Simulation summary

We ran DFT (r2SCAN) on AgGaLa₄ [P4/mcc] and found that its bare Drude plasma energy is 2.95 eV, its lowest principal unscreened plasma frequency is 2.28 eV, its lowest volume plasmon energy Ep is 9.42 eV, its LSPR quality factor −ε′/ε″ (λ = 633 nm) is 0.63, its solar absorptance αs (opaque) is 30 % and its daylight transmittance of a 10 nm film is 22 %.
When the (100) surface of B-Ta2O5 [C2/c] is calculated with DFT (r2SCAN) (remark: about 0.6 eV less on a face of like energy), the surface semilocal IP is 8.10 eV and the surface electron affinity (semilocal DFT) is 4.43 eV. In the lab, Ta2O5 (phase not stated) shows a surface electron affinity of 3.3 eV.
When Cr₂LiO₁₂P₃ [Cc] is calculated with hybrid DFT (HSE06), the maximum on-site magnetic moment is 1.67 μ_B, the Js is 0.22 T and the energy by which FM order is favored over the best competing order is 1 meV per magnetic atom.
We ran DFT (r2SCAN) on CrRh4AuGa2 [P4/mmm] and found that its V/N is 14.1 Å³/atom.
We ran DFT (r2SCAN) on AcRhSbO6 [P-31c] and found that its average atomic basin volume of rhodium from Bader analysis is 11.0 Å^3, its average atomic basin volume of actinium from Bader analysis is 22.7 Å^3, its average atomic basin volume of antimony from Bader analysis is 9.1 Å^3 and its average atomic basin volume of oxygen from Bader analysis is 14.5 Å^3.
We ran DFT (r2SCAN) on Ba₂InZn₅ [Cmcm] and found that its Ba 5d contribution to N(EF) in states per eV per Ba atom is 1.28, its Zn 3d contribution to N(EF) in states per eV per Zn atom is 0.008, its In 5s contribution to N(EF) in states per eV per In atom is 0.038 and its In 5p contribution to N(EF) in states per eV per In atom is 1.15.
We ran MS2 on AlAs₃Ga₂ [I4̄m2] (biaxially strained by -1.2% in the (001) plane) and found that its elastic strain energy is 2.517 meV per atom and its mean in-plane stress (negative in compression) is -1.597 GPa.
We ran r2SCAN+U on Cl₂F₂K₂Mn [I4/mmm] and found that its K-site Vzz is 1.03 ×10²¹ V/m², its EFG asymmetry (K) is 0.00, its K quadrupolar coupling constant CQ (absolute value) is 1.50 MHz, its highest ν_NQR(K) is 0.749 MHz, its Mn-site Vzz is -0.187 ×10²¹ V/m² and its EFG asymmetry (Mn) is 0.00.
We ran DFT (r2SCAN) on Al₃RhSc₃Si₂ [P6̄2m] and found that its resistivity ρ at 300 K is 41.0 μΩ-cm.
When Bi₃O₇Sb [P1̄] is calculated with DFT (r2SCAN), the shear modulus G is 45.4 GPa, the modulus of elasticity is 115 GPa, the ν is 0.27, the ρ is 8.65 g/cc, the bulk modulus is 75.6 GPa and the Ranganathan–Ostoja-Starzewski anisotropy index is 1.5.
We ran HSE06+D3(BJ) on Sc2GeTe4 [R-3m] and found that its V/N is 28.3 Å³/atom.
We ran DFT (r2SCAN) on ClCrLi₃O₄ [P4/nmm] and found that its density-of-states mass of conduction electrons is 6.8 m0, its Nc at 300 K is 4.4e+20 cm⁻³, its energy separation to the next conduction band is 0.07 eV, its effective hole mass is 4.7 m0, its hole density-of-states effective mass is 8.1 m0 and its VB effective density of states at 300 K is 5.8e+20 cm⁻³.